Computed values

According to DFT-r2SCAN, Mo5Si3 (pentamolybdenum trisilicide) (P6_3/mcm, hexagonal) has a density of states at the Fermi energy of 0.83 per eV per atom. According to DFT-r2SCAN, GaSc2Si (Amm2, orthorhombic) has an electron occupation of the 3p subshell per silicon atom of 3.2 and a centre of gravity of the occupied Si 3p states with respect to the Fermi energy of -2.77 eV. At the DFT-PBEsol level, the SnGaAu3 (010) surface (P2_1/m, monoclinic) (8.4 Å thick layer) shows a workfunction of 4.7 eV. According to r²SCAN+U, TiCaCsF6 (C2/m, monoclinic) has a hull distance of 43 meV/atom and a density ρ of 3.37 g cm⁻³. At the DFT-r2SCAN level, the SrP (11-21) surface (P-62m, hexagonal) (remark: may be polar) shows a surface energy γ of 0.8 J/m^2. According to DFT-HSE06, RbAs2F7 (P1, triclinic) has a calculated bandgap energy of 6.5 eV. According to DFT-r2SCAN, Nb5Ba2O9 (P4/mmm, tetragonal) has a pressure coefficient of the highest-frequency mode of 7.2 cm-1/GPa, a mode gamma of the highest-energy phonon of 2.21, a lowest mode gamma of vibrations at 50 cm-1 or higher of -0.85 and a bulk modulus B of 192 GPa. According to DFT-r2SCAN, Co4ScB (P6/mmm, hexagonal) has a total magnetic moment per atom of 0.0 μB per atom.